According to r2SCAN, Y3RhIr2ZnIn2 (Amm2) has a shear modulus of 36.5 GPa, a Young's modulus of 98.9 GPa, a Poisson ratio of 0.36, a density of 9.49 g/cm³, a hydrostatic bulk modulus of 114 GPa and a universal anisotropy index of 0.47.
At the r²SCAN+U level, CoGaO3 (R-3) shows a shear modulus of 123 GPa, a Young's modulus of 316 GPa, a Poisson ratio of 0.29, a density of 6.45 g/cm³, a hydrostatic bulk modulus of 249 GPa and a universal anisotropy index of 0.20.
According to r²SCAN+U, ZnMnF4 (C2/c) has a shear modulus of 27.7 GPa, a Young's modulus of 73.2 GPa, a Poisson ratio of 0.32, a density of 4.68 g/cm³, a hydrostatic bulk modulus of 64.1 GPa and a universal anisotropy index of 3.4.
According to r2SCAN, CaScAu4Zn2 (R-3m) has a shear modulus of 23.1 GPa, a Young's modulus of 62.7 GPa, a Poisson ratio of 0.36, a density of 11 g/cm³, a hydrostatic bulk modulus of 65.0 GPa and a universal anisotropy index of 2.5.
According to r2SCAN, Y4SnC2Bi (P-6m2) has a shear modulus of 49.2 GPa, a Young's modulus of 124 GPa, a Poisson ratio of 0.26, a density of 6.48 g/cm³, a hydrostatic bulk modulus of 84.4 GPa and a universal anisotropy index of 0.01.
According to r2SCAN, Ca3F7 (C2/m) has a shear modulus of 32.6 GPa, a Young's modulus of 83.6 GPa, a Poisson ratio of 0.28, a density of 3.30 g/cm³, a hydrostatic bulk modulus of 53.3 GPa and a universal anisotropy index of 1.8.
According to r2SCAN, Ti2FeCo (Fm-3m) has a shear modulus of 88.5 GPa, a Young's modulus of 222 GPa, a Poisson ratio of 0.25, a density of 6.60 g/cm³, a hydrostatic bulk modulus of 150 GPa and a universal anisotropy index of 0.05.
According to r²SCAN+U, BiCrTiO6 (P42nm) has a shear modulus of 93.9 GPa, a Young's modulus of 243 GPa, a Poisson ratio of 0.30, a density of 6.58 g/cm³, a hydrostatic bulk modulus of 194 GPa and a universal anisotropy index of 1.8.